DFT results

orthorhombic NaTaO3 [Pnma, #62]
functional: DFT-HSE06
conventional cell volume: 235.0 Å³
number of atoms in the cell: 20
volume per atom: 11.75 Å³

Mn2CuH5 [Imm2]
functional: DFT-r2SCAN
conventional cell volume: 108.3 Å³
number of atoms in the cell: 16